- SnCdCs<sub>2</sub>TeSe<sub>3</sub> in Cm: DFT (r2SCAN) cell volume V 573.7 Å³, number of atoms in the cell 16
- ordered LiBr<sub>0.25</sub>Cl<sub>0.75</sub> in Pm-3m: DFT (PBEsol) unit cell volume (8 atoms) 137.3 Å³, volume per atom 17.17 Å³
- Ga<sub>2</sub>Pt<sub>2</sub>Rh in P-3m1: DFT (PBEsol) unit cell volume (5 atoms) 76.21 Å³
- In<sub>2</sub>CuAsTe<sub>2</sub> in I-4m2: DFT (r2SCAN) volume of the unit cell 356.7 Å³, number of atoms in the cell 12, volume per atom 29.73 Å³